First-principles data

At the r2SCAN meta-GGA level, Cu2Ag7 in I4/mmm shows a plasma energy ħω_p of 8.46 eV, a root-mean-square Fermi velocity of 12.9 ×10⁵ m/s, a product of resistivity and mean free path of 9.10 ×10⁻¹⁶ Ω m², a minimum plasma frequency of 8.41 eV, a largest principal value of ω<sub>p</sub> of 8.49 eV and a best-axis ρλ of 8.77 ×10⁻¹⁶ Ω m². At the HSE06 hybrid DFT level, phosphorus replacing germanium (P<sub>Ge</sub>) in zinc-blende GeSi (remark: further charges may be stable) shows an ε(+/0) − E<sub>v</sub> of 1.08 eV and an E<sub>c</sub> − ε(+/0) of 0.02 eV. At the DFT (PBEsol) level, HfZrAg10 in I4/mmm shows a heat of formation of 0.00 eV/atom. According to r²SCAN+U+rVV10 shifted to the HSE06 gap, Rb3NaCo2Cl8 in P-3m1, #164 has a photon energy hν at the 1 per micron onset of direct absorption of 4.64 eV, a computed absorption threshold measured from the band-gap energy of 0.07 eV, a photon energy hν at the 10 per micron onset of direct absorption of 4.98 eV, an optical absorption coefficient for vertical transitions at a wavelength of 589 nm of 0.00 per μm and an ideal solar cell efficiency η (thickness L = 0.5 μm, direct absorption) of 0.0 %. At the HSE06 hybrid DFT level, Sc3Ni2Al in P4/mmm (remark: without LO-TO splitting) shows a highest-frequency Γ mode without LO–TO splitting of 314 cm⁻¹. At the HSE06 hybrid DFT level, YNbRh2Sb2 in Pmn21 shows an ε<sub>∞</sub> of 15.5, a refr. index of 3.94, an optical anisotropy Δn of 0.012, an optical reflectivity at photon energies below E<sub>g</sub> of 0.354 and an α<sub>el</sub> of 25.2 Å³ per formula unit. At the r2SCAN meta-GGA level, Au<sub>3</sub>ZnGa in P2<sub>1</sub>/m, No. 11 shows an imaginary part of the dielectric constant due to interband transitions at 0.5 eV of 95, an imaginary part of the dielectric constant due to interband transitions at 0.75 eV of 70, an imaginary part of the dielectric constant due to interband transitions at 1 eV of 54, an imaginary part of the dielectric constant due to interband transitions at 1.25 eV of 42, an imaginary part of the dielectric constant due to interband transitions at 1.5 eV of 34 and an imaginary part of the dielectric constant due to interband transitions at 2 eV of 20. According to r2SCAN meta-GGA, Ho<sub>9</sub>CSb<sub>5</sub>O<sub>4</sub> in P4/n, No. 85 has a main component V<sub>zz</sub> of the EFG tensor at C of -0.12 ×10²¹ V/m², a carbon electric field gradient (EFG) asymmetry parameter of 0.00, a main component V<sub>zz</sub> of the EFG tensor at O of -1.01 ×10²¹ V/m², an oxygen electric field gradient (EFG) asymmetry parameter of 0.75, a magnitude of e²qQ/h at the O site of 0.626 MHz and a highest zero-field quadrupole resonance frequency of the O nuclei of 0.173 MHz. At the r²SCAN+rVV10 with HSE06 band edges level, the Ca<sub>4</sub>As<sub>2</sub>O (001)/MgSc<sub>2</sub>S<sub>4</sub> (100) heterojunction shows a VBO (film relative to the substrate) of 1.79 eV and a CBO (film relative to the substrate) of 1.04 eV. At the r2SCAN meta-GGA level, Ti<sub>3</sub>As (100) in P4<sub>2</sub>/n, No. 86 (top layer Ti, then As and Ti) shows a surface formation energy of 1.88 J m⁻². According to r2SCAN meta-GGA, RhZn2Al in I-4m2 has a mean ε2 over 800–2500 nm (interband only, no Drude term) of 18. At the DFT-LDA level, a neutral H interstitial in NpB2 in P6/mmm (24-atom cell, B-rich) (remark: doubtful: the cells may differ in a second way, such as a distortion that only some of them made, so their differences needn't come from the stated change) shows an energy of formation of -0.05 eV. According to r2SCAN meta-GGA, ScTiNi<sub>4</sub>Ga<sub>2</sub> in P-6m2, No. 187 has a CIELAB lightness of 78, an a* of -2, a CIELAB yellow-blue coordinate b* of -1 and a CIE 1976 a,b chroma of 2. According to DFT-LDA, Co<sub>2</sub>Ni<sub>3</sub>Si<sub>10</sub> in Immm, No. 71 (+2.4% biaxial strain in the (001) plane, other dimensions held) has an electronic density of states near the Fermi level (within about 0.4 eV) of 0.210 states/eV per atom. According to r²SCAN+rVV10, C<sub>10</sub>H<sub>14</sub>Cu<sub>2</sub>I<sub>2</sub>N<sub>4</sub>Se<sub>2</sub> in P2<sub>1</sub>/c, No. 14 has a G of 10.4 GPa, a Young's modulus (Y) of 26.3 GPa, a Poisson ratio (ν) of 0.27, a density of 3.04 g cm⁻³, a bulk modulus B of 18.6 GPa and a Ranganathan–Ostoja-Starzewski anisotropy index of 0.50. According to r2SCAN meta-GGA, IrNiSn<sub>4</sub> in P4/mmm, No. 123 has a 300 K lattice-scattering resistivity in the basal plane of 11.29 μΩ cm, a 300 K lattice-scattering resistivity along c of 14.54 μΩ cm, an electron-phonon coupling strength λ of 0.260 and a mean free path of electrons at 300 K of 15.41 nm.